Calculated properties

[N12] Ge1 Ni2 Si3 Ti4 in #38: cell volume (20 atoms) = 275.7 Å³
[MS2] Pt2 Rh1 Zn1 in #119: cell volume V (8 atoms) = 113.3 Å³